First-principles data

When MgMoO4·H2O (No. 2) is calculated with DFT (r2SCAN), the Frohlich constant for electrons is 6.36, the hole Fröhlich parameter αh is 8.60 and the effective longitudinal optical phonon frequency is 73 meV. When a-Si0.95Sr0.05O0.093N1.238 is calculated with r2SCAN+rVV10 (remark: a learned potential made the glass), the average Born effective charge of N is -2.43 e, the average Born effective charge of O is -2.08 e, the average Born effective charge of Si is 3.25 e and the average Born effective charge of Sr is 2.57 e. When IrMo3Ta4 (No. 47) ((001) in-plane biaxial strain of +0.8%) is calculated with DFT (r2SCAN), the cell volume per atom is 16.6 Å3/atom. When Ru3NiY2 (No. 166) is calculated with DFT (r2SCAN), the ρ is 8.79 g/cm^3, the signed distance to the hull of all other phases (positive above) is -7 meV atom⁻¹, the E_coh per atom is 5.64 eV per atom and the total DOS at the Fermi energy is 0.49 per eV per atom. When an Al monovacancy (VAl) in Al2MgO4 spinel (No. 227) is calculated with hybrid DFT (HSE06), the charge-state transition level (2−/3−) referenced to the VBM is 2.61 eV and the charge-state transition level (2−/3−) under the CBM is 4.57 eV. We ran r2SCAN+D3(BJ) on Mg5SeTe4 (No. 119) (constrained to the Mg5STe4 lattice) (remark: without LO-TO splitting) and found that its highest optical phonon frequency at Γ is 306 cm⁻¹. When HgMgO2 (No. 59) is calculated with PET-OMAD-S (machine-learned potential), the min. optical phonon freq. at Γ (imag. as negative) is 40.00 cm⁻¹. We ran DFT (r2SCAN) on GaPtCa2O6 (No. 14) (T = 600 K) (remark: metallic, and in good metals electrons carry most of the heat; the lattice part leaves out scattering by electrons, so may be too high) and found that its grain-interior phonon thermal conductivity parallel to a at 100 nm grain size is 2.5 W/m-K, its intragranular κ_lat along the b axis (grain size 100 nm) is 2.6 W/m-K and its single-grain lattice thermal conductivity κl (c axis, 100 nm grain) is 2.7 W/m-K.